Simulation summary

- SrCeCu₂Si₂ in P3̄m1: r2SCAN volume 20.9 Å³/atom
- Y₄Si₉ in P1: r²SCAN+rVV10 formation energy -0.55 eV/atom
- SrY2O4 in Fd-3m, Zr on Y's site: r²SCAN with HSE06 band edges (remark: further charges may be stable) unpaired electrons (charge +1) 0.00, unpaired electrons (charge 0) 1
- LiTaO2 in P63/mmc, at 300 K: r2SCAN lattice thermal conductivity 27 W/(m K), isotopically pure lattice thermal conductivity 27 W/(m K), lattice thermal conductivity in 100 nm grains 18 W/(m K), lattice thermal diffusivity 8.1 mm²/s, isochoric heat capacity 3.30 MJ/(m³ K), heat capacity weighted anharmonic linewidth percent of frequency 1.6
- indium manganite in P6₃cm, at 600 K: r²SCAN+U frequency below which heat is carried in 100 nm grains (50%) 82 cm-1, frequency below which heat is carried in 100 nm grains (90%) 339 cm-1
- C₈H₅Mn₂NO₈ in P1̄: r²SCAN+rVV10 formation energy -0.89 eV/atom
- CsZnNpS₃ in Cmcm: r²SCAN+rVV10 electron density of states mass 0.49 m_e, effective density of conduction states at 300 K 8.6e+18 per cm³, distance to the next conduction band of its spin 0.23 eV, distance to the conduction bottom of the other spin 0.25 eV, hole mass 1.0 m_e, hole density of states mass 3.1 m_e
- Sr₄Zn₄Ge₁₉ in I4̄3m: HSE06 theoretical band gap 0.35 eV
- MgCd3Zr4Zn4 in I4mm: r²SCAN+SOC density of states within about 0.4 eV of the Fermi level 0.508 states/eV per atom, energy of mixing from MgZrZn and CdZrZn in the P4/nmm structure -14.10 meV/atom
- LuCuO2 in R-3m: LDA lowest optical phonon at the zone centre (negative if imaginary) 112.2 cm⁻¹, mean electronic relative permittivity 5.233, long-wavelength refractive index (mean over directions) 2.288, birefringence (extraordinary less ordinary index) -0.148
- non-crystalline Ta₀.₆₁Bi₀.₂₉Al₀.₁O₂.₁₁: r²SCAN+rVV10 (remark: a learned potential made the glass) electronic dielectric constant 4.50, static dielectric constant 22.7
- RbAuTe in Pmma: r²SCAN+rVV10 net magnetic moment 0.00 μB/atom
- HfW₄Se₁₀ in P3̄m1: rVV10 formation energy -0.38 eV/atom
- amorphous Zr79Ti21 oxide: r²SCAN+rVV10 (remark: a learned potential made the glass) electronic dielectric constant 4.98, static dielectric constant 25.6
- Ca₂HfO₄ in I4/mmm: HSE06 volume 14.1 Å³/atom
- hexagonal Ta₂AlC(0001) on top of tetragonal Ag₂ZnSnS₄(103): r²SCAN+rVV10 (remark: this method failed a lab check: work of separation) work of separation 3.40 J/m²